Ge₂S₄F (P2, monoclinic)
functional: r2SCAN+rVV10
volumetric mass density: 3.11 g cm⁻³
formation energy ΔE_cp relative to the most competing phases: 20 meV atom⁻¹
cohesive energy: 3.79 eV/atom

Ag₃Ga₂P₃ (P4̄, tetragonal)
functional: r2SCAN+rVV10
volumetric mass density: 6.03 g cm⁻³
formation energy ΔE_cp relative to the most competing phases: 100 meV atom⁻¹
cohesive energy: 3.44 eV/atom
DOS(E_F): 0.18 per eV per atom

Ca₃Al₂S₅Se (R3, rhombohedral)
functional: DFT-HSE06
volumetric mass density: 2.439 g cm⁻³
mean nearest-neighbour (NN) spacing: 2.413 Å
length of lattice vector a: 7.108 Å
lattice constant c: 19.30 Å
mean bond length between the Ca site and its 4 nearest neighbours: 2.729 Å

Ba₄ZnIr₃O₁₂ (R3̄m, rhombohedral)
functional: DFT-r2SCAN
volumetric mass density: 8.26 g cm⁻³

In₂Si (C2/m, monoclinic), non-spin-polarized
functional: DFT-r2SCAN
volumetric mass density: 5.72 g cm⁻³
cohesive energy: 3.15 eV/atom
DOS(E_F): 0.277 per eV per atom

NbTa₂MoB₄ (Amm2, orthorhombic)
functional: DFT-r2SCAN
volumetric mass density: 11.18 g cm⁻³
mean nearest-neighbour (NN) spacing: 2.124 Å
length of lattice vector a: 6.284 Å
lattice constant b: 3.255 Å
lattice constant c: 8.626 Å
mean bond length between the Ta site and its 7 nearest neighbours: 2.412 Å

a-As₁₅S₆₂Sb₆Se₁₇
functional: r2SCAN+rVV10
remark: a learned potential made the glass
gravimetric density: 3.133 g cm⁻³
elastic modulus (E): 13.035 GPa
average number of nearest neighbors per atom: 2.220
bond length averaged over all bonds: 2.272 Å
E_form: 0.014 eV/atom

a-Hf₀.₈₃Al₀.₁₇O₁.₉₁₅
functional: r2SCAN+rVV10
remark: a learned potential made the glass
gravimetric density: 8.753 g cm⁻³
elastic modulus (E): 169.045 GPa
mean cation coordination number: 6.167
bond length averaged over all bonds: 2.068 Å
E_form: -3.660 eV/atom

PtCuZn₂ (I4/mmm, tetragonal)
functional: DFT-r2SCAN
volumetric mass density: 12.07 g cm⁻³
formation energy ΔE_cp relative to the most competing phases: -11 meV atom⁻¹
cohesive energy: 3.53 eV/atom
DOS(E_F): 0.29 per eV per atom

a-Si₀.₅Al₀.₃₂Mg₀.₁₈O₁.₆₆
functional: a learned potential
specific mass: 2.518 g cm⁻³
number density (ρ_N): 75.243 atoms/nm³
mean cation coordination number: 4.215

Sr₃LaWN₅ (Pna2₁, orthorhombic)
functional: DFT-r2SCAN
volumetric mass density: 6.02 g cm⁻³
formation energy ΔE_cp relative to the most competing phases: 41 meV atom⁻¹
cohesive energy: 5.33 eV/atom

CuGa (P6̄m2, hexagonal)
functional: r2SCAN+rVV10
volumetric mass density: 8.28 g cm⁻³
formation energy ΔE_cp relative to the most competing phases: 100 meV atom⁻¹
cohesive energy: 3.60 eV/atom
DOS(E_F): 0.22 per eV per atom

CaAg₂GeS₄ (I222, orthorhombic)
functional: DFT-r2SCAN
volumetric mass density: 4.330 g cm⁻³
mean nearest-neighbour (NN) spacing: 2.377 Å
length of lattice vector a: 6.845 Å
lattice constant b: 7.149 Å
lattice constant c: 7.158 Å
mean bond length between the Ca site and its 8 nearest neighbours: 3.156 Å

a-AlSiBaOxNy (Al:Si:Ba = 41:32:27, O:N = 81:19)
functional: r2SCAN+rVV10
remark: a learned potential made the glass
gravimetric density: 3.727 g cm⁻³
elastic modulus (E): 83.600 GPa
mean cation coordination number: 4.964
bond length averaged over all bonds: 2.182 Å
E_form: -2.810 eV/atom

HfTeS (C2/m, monoclinic)
functional: r2SCAN+rVV10
volumetric mass density: 6.69 g cm⁻³

LiAg₄Br₅ (I4/m, tetragonal)
functional: DFT-r2SCAN
volumetric mass density: 5.870 g cm⁻³
mean nearest-neighbour (NN) spacing: 2.822 Å
length of lattice vector a: 9.088 Å
lattice constant c: 5.739 Å
average distance from the Br site to its first coordination shell: 2.835 Å